Simulation summary

With r2SCAN, we obtain for dysprosium sesquiselenide (Dy2Se3) in Pnma (remark: 4f levels left out) an E above hull of 25 meV/atom and a density of 7.65 g/cc.